Q: What does r²SCAN+rVV10 give for orthorhombic GeSiAs2Se2 (Pnna)?
A: The M_tot is 0.00 μB per formula unit.